First-principles data

formula, symmetry, functional, remark, result
zinc-blende CuO, -, DFT-r2SCAN, -, conventional cell volume 88.93 Å³; number of atoms in the cell 8; volume per atom 11.12 Å³
ZrSe2, P-3m1, PBE+D3(BJ), doubtful, conventional cell volume 73.07 Å³; number of formula units Z 1
AcCuSe2, "P2_1/c, no. 14", DFT-r2SCAN, -, conventional cell volume 402.4 Å³; number of atoms in the cell 16; volume per atom 25.15 Å³
InSe, R3m, PET-OMat-S+D3(BJ) (machine-learned potential), -, "conventional cell volume (hexagonal axes, Z = 6) 351.7 Å³"
Ti2CO, "I4_1/amd, no. 141", DFT-PBEsol, -, conventional cell volume (16 atoms) 155.8 Å³
Na2Ni3O6, "C2/m, no. 12", r²SCAN+U, -, conventional cell volume 229.2 Å³; number of atoms in the cell 22; volume per atom 10.42 Å³
AgHg2GaSe3S, "Cm, no. 8", DFT-PBEsol, -, conventional cell volume 410.8 Å³; number of atoms in the cell 16
MgMn, "Pm-3m, no. 221", WC, not the ground state, conventional cell volume (2 atoms) 31.18 Å³; volume per atom 15.59 Å³